Within r²SCAN, intermetallic Zn11GaSn (C2/m, no. 12) is found to have a distance to the convex hull of 101 meV/atom, a cohesive energy (E_coh) of 1.61 eV/atom, a total DOS at the Fermi energy of 0.29 per eV per atom, a bare Sommerfeld coefficient of 8.8 mJ/(mol K²), a ρ_calc of 7.31 g/cc and a formation enthalpy with spin-orbit coupling of 0.103 eV/atom.
intermetallic Mg14NbGa (Amm2, no. 38) was studied in r²SCAN, where its distance to the convex hull equals 100 meV/atom, its cohesive energy (E_coh) equals 2.03 eV/atom, its total DOS at the Fermi energy equals 0.38 per eV per atom, its bare Sommerfeld coefficient equals 14.6 mJ/(mol K²) and its ρ_calc equals 2.45 g/cc.
RbCr5S8 (rubidium chromium sulfide) (C2/m, no. 12) was studied in r²SCAN, where its vib. entropy (50 K) equals 28 J/(mol K), its vib. entropy (100 K) equals 95 J/(mol K), its vib. entropy (200 K) equals 244 J/(mol K), its vib. entropy (298 K) equals 360 J/(mol K), its vib. entropy (600 K) equals 588 J/(mol K) and its vib. entropy (1000 K) equals 763 J/(mol K).
CoZnP2O7 (P2_1/c, no. 14) was studied in r²SCAN+U, where its molar heat capacity at constant volume at 50 K equals 26 J/(mol K), its molar heat capacity at constant volume at 100 K equals 75 J/(mol K), its molar heat capacity at constant volume at 200 K equals 141 J/(mol K), its molar heat capacity at constant volume at 298 K equals 180 J/(mol K), its molar heat capacity at constant volume at 600 K equals 238 J/(mol K) and its molar heat capacity at constant volume at 1000 K equals 258 J/(mol K).
intermetallic LaPtNi (Imma, no. 74) was studied in PBEsol+DMFT, where its linear specific heat coefficient γ equals 3.408 mJ/(mol K²).
Within r²SCAN, spinel Zr3N4 is found to have a molar heat capacity at constant volume at 50 K of 17.5 J/(mol K), a molar heat capacity at constant volume at 100 K of 51.1 J/(mol K), a molar heat capacity at constant volume at 200 K of 105.0 J/(mol K), a molar heat capacity at constant volume at 298 K of 133.7 J/(mol K), a molar heat capacity at constant volume at 600 K of 161.7 J/(mol K) and a molar heat capacity at constant volume at 1000 K of 170.1 J/(mol K).
Within r²SCAN, Mg2CuAg (Fm-3m) is found to have a distance to the convex hull of 43 meV/atom, a cohesive energy (E_coh) of 2.66 eV/atom, a total DOS at the Fermi energy of 0.27 per eV per atom, a bare Sommerfeld coefficient of 2.60 mJ/(mol K²) and a ρ_calc of 5.48 g/cc.
Y3Cu4Si4 (yttrium copper silicide) (Immm, no. 71) was studied in r²SCAN, where its distance to the convex hull equals 13 meV/atom, its cohesive energy (E_coh) equals 4.91 eV/atom, its total DOS at the Fermi energy equals 0.20 per eV per atom, its bare Sommerfeld coefficient equals 5.2 mJ/(mol K²) and its ρ_calc equals 5.71 g/cc.
intermetallic ErPdCu4 (F-43m, no. 216) was studied in r²SCAN, where its distance to the convex hull equals 0.0 meV/atom, its total DOS at the Fermi energy equals 0.62 per eV per atom, its bare Sommerfeld coefficient equals 8.76 mJ/(mol K²) and its ρ_calc equals 10.36 g/cc.
layered NbLiO2 was studied in r²SCAN, where its molar heat capacity at constant volume at 50 K equals 3.2 J/(mol K), its molar heat capacity at constant volume at 100 K equals 18.4 J/(mol K), its molar heat capacity at constant volume at 200 K equals 54.4 J/(mol K), its molar heat capacity at constant volume at 298 K equals 74.0 J/(mol K), its molar heat capacity at constant volume at 600 K equals 92.4 J/(mol K) and its molar heat capacity at constant volume at 1000 K equals 96.8 J/(mol K).
Within r²SCAN, intermetallic CaAuIn6 (P4/mmm, no. 123) is found to have a distance to the convex hull of 52 meV/atom, a cohesive energy (E_coh) of 2.78 eV/atom, a total DOS at the Fermi energy of 0.29 per eV per atom, a bare Sommerfeld coefficient of 5.44 mJ/(mol K²), a ρ_calc of 7.31 g/cc and a formation enthalpy with spin-orbit coupling of -0.297 eV/atom.
Within PBEsol+DMFT, intermetallic NiPtAl2 (P4/mmm, no. 123) is found to have a linear specific heat coefficient γ of 4.288 mJ/(mol K²).
La2AlVO6 (lanthanum aluminum vanadium oxide) (P2_1/c, no. 14) was studied in r²SCAN+U, where its vib. entropy (50 K) equals 12 J/(mol K), its vib. entropy (100 K) equals 47 J/(mol K), its vib. entropy (200 K) equals 126 J/(mol K), its vib. entropy (298 K) equals 195 J/(mol K), its vib. entropy (600 K) equals 346 J/(mol K) and its vib. entropy (1000 K) equals 468 J/(mol K).
antiperovskite SnCa3N was studied in r²SCAN, where its distance to the convex hull equals 0.0 meV/atom, its cohesive energy (E_coh) equals 3.81 eV/atom, its total DOS at the Fermi energy equals 0.60 per eV per atom, its bare Sommerfeld coefficient equals 7.10 mJ/(mol K²), its ρ_calc equals 3.60 g/cc and its formation enthalpy with spin-orbit coupling equals -0.950 eV/atom.
La21Mo8C12Bi7 (Fm-3m) was studied in r²SCAN, where its distance to the convex hull equals 0.0 meV/atom, its cohesive energy (E_coh) equals 5.51 eV/atom, its total DOS at the Fermi energy equals 0.59 per eV per atom, its bare Sommerfeld coefficient equals 66.2 mJ/(mol K²), its ρ_calc equals 7.20 g/cc and its formation enthalpy with spin-orbit coupling equals -0.605 eV/atom.
VNb2C2 (R-3m) was studied in PBEsol+DMFT, where its linear specific heat coefficient γ equals 5.260 mJ/(mol K²).
Within r²SCAN, Ca3Sc2Ge3O12 (Ia-3d) is found to have a molar heat capacity at constant volume at 50 K of 36 J/(mol K), a molar heat capacity at constant volume at 100 K of 138 J/(mol K), a molar heat capacity at constant volume at 200 K of 292 J/(mol K), a molar heat capacity at constant volume at 298 K of 372 J/(mol K), a molar heat capacity at constant volume at 600 K of 458 J/(mol K) and a molar heat capacity at constant volume at 1000 K of 484 J/(mol K).
When GaCuSe2 (I-42d) is measured, the linear thermal expansion coefficient is 13.1 10⁻⁶/K (chalcopyrite, along a, 300 to 670 K). Within r²SCAN, chalcopyrite GaCuSe2 is found to have an average linear thermal expansion coefficient at 300 K of 9.006 ppm/K, a Grüneisen parameter at 300 K of 1.051, a heat capacity at 300 K under constant pressure of 95.28 J/(mol K) and an entropy at 298.15 K of 144.40 J/(mol K).
La5ZnSi2 (lanthanum zinc silicide) (I4/mcm, no. 140) was studied in r²SCAN, where its distance to the convex hull equals 25 meV/atom, its cohesive energy (E_coh) equals 4.32 eV/atom, its total DOS at the Fermi energy equals 0.75 per eV per atom, its bare Sommerfeld coefficient equals 14.24 mJ/(mol K²) and its ρ_calc equals 5.86 g/cc.
Within r²SCAN, V4CAs2N (P-3m1) is found to have a distance to the convex hull of 87 meV/atom, a cohesive energy (E_coh) of 5.34 eV/atom, a total DOS at the Fermi energy of 0.66 per eV per atom, a bare Sommerfeld coefficient of 12.32 mJ/(mol K²) and a ρ_calc of 6.65 g/cc.
Within r²SCAN, Sr3Pd2Ge4 (strontium palladium germanide) (C2/m, no. 12) is found to have a distance to the convex hull of 16 meV/atom, a cohesive energy (E_coh) of 3.99 eV/atom, a total DOS at the Fermi energy of 0.39 per eV per atom, a bare Sommerfeld coefficient of 8.19 mJ/(mol K²) and a ρ_calc of 5.74 g/cc.
Within r²SCAN, harmonic, at constant volume, CaLa2SnO6 (calcium lanthanum tin oxide) (R-3, no. 148) is found to have a harmonic heat capacity C_V at 298 K (r2SCAN) of 204 J/(mol K).
YSc3Te2 (C2/m) was studied in r²SCAN+rVV10, where its distance to the convex hull equals 62 meV/atom, its cohesive energy (E_coh) equals 4.61 eV/atom, its total DOS at the Fermi energy equals 0.43 per eV per atom, its bare Sommerfeld coefficient equals 6.06 mJ/(mol K²), its ρ_calc equals 5.15 g/cc and its formation enthalpy with spin-orbit coupling equals -0.936 eV/atom.
Within r²SCAN+rVV10, LiTl2U2S6 (C2/m) is found to have a distance to the convex hull of 18 meV/atom, a cohesive energy (E_coh) of 4.68 eV/atom, a total DOS at the Fermi energy of 0.13 per eV per atom, a bare Sommerfeld coefficient of 3.4 mJ/(mol K²), a ρ_calc of 6.00 g/cc and a formation enthalpy with spin-orbit coupling of -1.316 eV/atom.